We ran r2SCAN on Ga on 3C-SiC(001) and found that its areal energy density of the interface is 1.48 J/m².
When orthorhombic Ca2Sr2SiGe [Imma, #74] (+3% biaxial strain in the (001) plane, other dimensions held) is calculated with PBEsol, the electron effective mass is 0.29 m_0.